DFT results

Formula & Space group & Functional & Unit cell volume (8 atoms) [Å³] & Volume per atom [Å³] \\
\hline
A15 trivanadium silicide & Pm$\bar{3}$n, cubic & HSE06 hybrid DFT & 101.5 & 12.69 \\